First-principles data

[HSE] monoclinic Sr3Y2UN6 in C2/m: calculated E_g^dir = 2.42 eV, calculated band gap with SOC = 2.27 eV, calculated spin-orbit-corrected direct band-gap energy = 2.27 eV
[HSE] Na2CdRhF8 in Cmmm: calculated E_g^dir = 2.28 eV